According to r2SCAN+rVV10 with HSE06 band edges, a mercury monovacancy in HgIn4P4S (R3m, rhombohedral) has a ZPL position for electron capture by a center of charge -1 of 0.63 eV, an E_rel (e⁻ capture at q = -1) of 0.48 eV, a mean phonon energy of the q → q − 1 electron-capture transition with q = -1 of 15 meV, a lower limit on the Huang–Rhys factor for electron capture by a center of charge -1 of 31.2 and a classical barrier for nonradiative electron capture in the -1 charge state of 0.01 eV. At the r2SCAN with HSE06 band edges level, nitrogen at the oxygen position in BaPr2Sc2O7 (P42/mnm, tetragonal) (8j site at (0.31, 0.31, 0.29)) (remark: further charges may be stable) shows a ZPL position for electron capture by a center of charge 0 of 3.02 eV. According to r2SCAN with HSE06 band edges, Al on N's site in ScAlN2 (Pmc21) (site 2a at 0 0.18 0.56) (remark: further charges may be stable) has a ZPL energy for hole capture by the +2 charge state of 2.37 eV, a relaxation energy for hole capture in charge state +2 of 0.62 eV, an avg. phonon energy (h⁺ capture at q = +2) of 64 meV, a Huang–Rhys factor S (lower bound, hole capture, q = +2) of 9.6, a classical barrier for nonradiative hole capture in charge state +2 of 1.24 eV and an emission peak energy for radiative hole capture in charge state +2 of 1.75 eV. According to r2SCAN with HSE06 band edges, a native nitrogen interstitial in Mg2InPN4 (Pmn21, orthorhombic) has a ZPL position for electron capture by a center of charge +1 of 2.09 eV, an E_rel (e⁻ capture at q = +1) of 1.20 eV, a PL peak position for radiative electron capture by the +1 charge state of 0.89 eV and a photoluminescence linewidth at 300 K for recombination of a conduction-band electron with the defect in charge state +1 of 0.83 eV.